First-principles data

compound, space group, system, theory, remark, lattice thermal conductivity [W/(m K)], isotopically pure lattice thermal conductivity [W/(m K)], κ_lat (grain size 100 nm) [W/(m K)], phononic thermal diffusivity [mm²/s], C_V [MJ/(m³ K)], "anharmonic linewidth/frequency (heat-capacity-weighted, %)"
chromium tetraboride (CrB4), Pnnm, at 600 K, DFT (r2SCAN), "metallic, and in good metals electrons carry most of the heat; by r2SCAN, their part is 47 W/(m K) at 300 K; the lattice part leaves out scattering by electrons, so may be too high", 29, 31, 20, 6.1, 4.79, 0.76